Li2Mn(OH)6 in P-3
functional: r²SCAN+rVV10
total spin moment: 0.00 μB per formula unit

Li2ReI6 in P-31m
functional: r²SCAN+rVV10
remark: not the ground state
magnetic moment: 3.00 μB per formula unit